First-principles data

At the DFT-r2SCAN level, Cu3VTe3Se (R3m) shows a bulk modulus B of 36 GPa.